At the r²SCAN level, YMn2H (C2/m) shows a total magnetic moment of 0.00 μB per formula unit. At the PBEsol level, Y166 (P6/mmm) shows a total magnetic moment of 12.40 μB per formula unit. At the r2SCAN+rVV10 level, lead selenite (R3m) shows a total magnetic moment of 0.00 μB per formula unit. According to r2SCAN+rVV10, Th5Tc3 (P63/mcm) has a total magnetic moment of 0.00 μB per formula unit.